DFT results

Formula; Symmetry; System; Functional; Remark; Result
YBiO3; R3c; Bi vacancy, in the growth that favours it most; r²SCAN with HSE06 band edges; -; defect formation energy at the valence band maximum (q = -3) 6.71 eV
Lu₅GaS₉; P-1; missing Ga atom (V_Ga), in the growth limit that most favours this defect; r²SCAN with HSE06 band edges; further charges may be stable; "defect formation energy at the valence band maximum (q = +3) 0.74 eV; defect formation energy at the valence band maximum (q = +2) 0.83 eV; defect formation energy at the valence band maximum (q = +1) 1.34 eV; defect formation energy at the valence band maximum (q = 0) 2.69 eV; defect formation energy at the valence band maximum (q = -1) 3.87 eV; defect formation energy at the valence band maximum (q = -2) 5.80 eV"
SrGa2O4; P21/c; Si on Ga's site, site 4e at 0.22 0.56 0.37, in the growth that favours it most; r²SCAN with HSE06 band edges; further charges may be stable; "defect formation energy at the valence band maximum (q = +1) -3.22 eV; defect formation energy at the valence band maximum (q = -1) 7.25 eV"
majindeite (Mg₂Mo₃O₈); -; Mo antisite on the Mg site (Mo_Mg), 2b position, (x, y, z) = (1/3, 2/3, 0.44), growth chemical potentials giving the defect its lowest E_form; r²SCAN with HSE06 band edges; further charges may be stable; "defect formation energy at the valence band maximum (q = +3) -2.88 eV; defect formation energy at the valence band maximum (q = +2) -2.46 eV; defect formation energy at the valence band maximum (q = +1) -1.49 eV"
Ag₃InAl₂Se₆; I-4; missing Se atom (V_Se), 8g (0.23, 0.26, 0.12), in the defect's most favourable growth limit; r²SCAN+rVV10 with HSE06 band edges; -; "defect formation energy at the valence band maximum (q = +2) 1.07 eV; defect formation energy at the valence band maximum (q = 0) 1.78 eV; defect formation energy at the valence band maximum (q = -1) 3.44 eV; defect formation energy at the valence band maximum (q = -2) 5.65 eV"
Mg4CdS5; I-4m2; interstitial H, in the growth that favours it most; r²SCAN with HSE06 band edges; -; "defect formation energy at the valence band maximum (q = +1) -0.17 eV; defect formation energy at the valence band maximum (q = -1) 4.36 eV"
wolframite-type ScTaO₄; -; substitutional F on the O site (F_O), 4g (0.24, 0.12, 0.59), in the defect's most favourable growth limit; r²SCAN with HSE06 band edges; -; "defect formation energy at the valence band maximum (q = +1) -3.70 eV; defect formation energy at the valence band maximum (q = 0) 0.97 eV; defect formation energy at the valence band maximum (q = -1) 6.23 eV"
antiperovskite Sr₃GeO; Pnma; O antisite on the Ge site (O_Ge), in the growth limit that most favours this defect; r²SCAN+rVV10 with HSE06 band edges; further charges may be stable; "defect formation energy at the valence band maximum (q = +2) 1.94 eV; defect formation energy at the valence band maximum (q = +1) 1.63 eV; defect formation energy at the valence band maximum (q = 0) 1.95 eV"
tetragonal SrSnO₃; I4/mcm; Sn antisite on the Sr site (Sn_Sr), in the growth limit that most favours this defect; r²SCAN with HSE06 band edges; further charges may be stable; "defect formation energy at the valence band maximum (q = +2) -3.18 eV; defect formation energy at the valence band maximum (q = +1) -0.81 eV; defect formation energy at the valence band maximum (q = 0) 1.26 eV"
Si2(CN2)N2; Aea2; interstitial Ti, in equilibrium with the phases into which the crystal would decompose; r²SCAN with HSE06 band edges; -; "defect formation energy at the valence band maximum (q = +4) -0.16 eV; defect formation energy at the valence band maximum (q = +2) -0.05 eV; defect formation energy at the valence band maximum (q = +1) 1.98 eV; defect formation energy at the valence band maximum (q = 0) 4.66 eV; defect formation energy at the valence band maximum (q = -1) 8.40 eV"
CsSnSe3; P-1; Cl on Se's site, site 2i at 0.34 0.21 0.95, in the growth that favours it most; r²SCAN+rVV10 with HSE06 band edges; -; "defect formation energy at the valence band maximum (q = +1) -0.20 eV; defect formation energy at the valence band maximum (q = -1) 2.92 eV"
CdZnS2; P-4m2; S on Zn's site, in the growth that favours it most; r²SCAN with HSE06 band edges; -; "defect formation energy at the valence band maximum (q = +3) 1.71 eV; defect formation energy at the valence band maximum (q = +2) 1.27 eV; defect formation energy at the valence band maximum (q = +1) 1.36 eV; defect formation energy at the valence band maximum (q = 0) 2.05 eV; defect formation energy at the valence band maximum (q = -1) 3.82 eV; defect formation energy at the valence band maximum (q = -2) 5.65 eV"
La3CuSnSe7; P63; Co on Sn's site, in the growth that favours it most; r²SCAN+rVV10 with HSE06 band edges; -; "defect formation energy at the valence band maximum (q = +1) 1.04 eV; defect formation energy at the valence band maximum (q = 0) 1.25 eV; defect formation energy at the valence band maximum (q = -1) 1.74 eV; defect formation energy at the valence band maximum (q = -2) 2.66 eV; defect formation energy at the valence band maximum (q = -3) 5.02 eV"
Ba₂TiS₄; Pnma; Ti self-interstitial (Tiᵢ), in the growth limit that most favours this defect; r²SCAN+rVV10 with HSE06 band edges; From another starting structure this defect rearranged the whole cell, so a lower form exists, its energies are upper limits, and its levels may be wrong; defect formation energy at the valence band maximum (q = -2) 9.73 eV
alpha-GeTe; R3m; Cl on Te's site, in the growth that favours it most; r²SCAN+rVV10 with HSE06 band edges; further charges may be stable; "defect formation energy at the valence band maximum (q = +1) 0.75 eV; defect formation energy at the valence band maximum (q = 0) 1.48 eV"
CuZn3InS5; P1; N on S's site, site 1a at 0.37 0.41 0.8, in the growth that favours it most; r²SCAN with HSE06 band edges; further charges may be stable; "defect formation energy at the valence band maximum (q = 0) 2.70 eV; defect formation energy at the valence band maximum (q = -1) 3.03 eV"
Pb3ZrTi2O9; Cm; Ti on Zr's site, in the growth that favours it most; r²SCAN with HSE06 band edges; "further charges may be stable; Its formation energy is below zero at every Fermi level, so either the crystal takes up this defect in bulk, or a competing phase that would limit it isn't listed"; defect formation energy at the valence band maximum (q = -2) 6.92 eV
Ba₄Zr₃O₁₀; I4/mmm; Zr self-interstitial (Zrᵢ), in the growth limit that most favours this defect; r²SCAN with HSE06 band edges; -; "defect formation energy at the valence band maximum (q = +4) -9.98 eV; defect formation energy at the valence band maximum (q = +3) -5.84 eV"
Ag₂BeGeS₄; I-4; substitutional Fe on the Ge site (Fe_Ge), in the growth limit that most favours this defect; r²SCAN with HSE06 band edges; further charges may be stable; "defect formation energy at the valence band maximum (q = 0) 0.89 eV; defect formation energy at the valence band maximum (q = -1) 1.77 eV; defect formation energy at the valence band maximum (q = -2) 4.25 eV; defect formation energy at the valence band maximum (q = -3) 7.30 eV"
AgMgVO₄; Pnma; H in an interstitial position (Hᵢ), in equilibrium with the competing phases the host would decompose into; r²SCAN with HSE06 band edges; -; "defect formation energy at the valence band maximum (q = +1) -0.47 eV; defect formation energy at the valence band maximum (q = 0) 2.29 eV; defect formation energy at the valence band maximum (q = -1) 5.82 eV"
antifluorite Mg₂C; -; Mg self-interstitial (Mgᵢ), in the growth limit that most favours this defect; r²SCAN with HSE06 band edges; further charges may be stable; "defect formation energy at the valence band maximum (q = +2) 1.39 eV; defect formation energy at the valence band maximum (q = +1) 2.72 eV; defect formation energy at the valence band maximum (q = 0) 4.11 eV"
CdGeN₂; I-42d; N self-interstitial (Nᵢ), in equilibrium with the competing phases the host would decompose into; r²SCAN with HSE06 band edges; further charges may be stable; "defect formation energy at the valence band maximum (q = +1) 2.35 eV; defect formation energy at the valence band maximum (q = 0) 4.20 eV; defect formation energy at the valence band maximum (q = -1) 6.93 eV"
ordered AlSb₀.₇₅As₀.₂₅; P-43m; substitutional Co on the Al site (Co_Al), in the growth limit that most favours this defect; r²SCAN+rVV10 with HSE06 band edges; -; "defect formation energy at the valence band maximum (q = +1) 2.37 eV; defect formation energy at the valence band maximum (q = 0) 2.25 eV; defect formation energy at the valence band maximum (q = -1) 2.55 eV; defect formation energy at the valence band maximum (q = -2) 4.08 eV"
CsSm(CO3)2; C2/c; N on O's site, site 8f at 0.09 0.38 0.1, in the growth that favours it most; r²SCAN with HSE06 band edges; -; "defect formation energy at the valence band maximum (q = 0) 2.82 eV; defect formation energy at the valence band maximum (q = -1) 5.55 eV"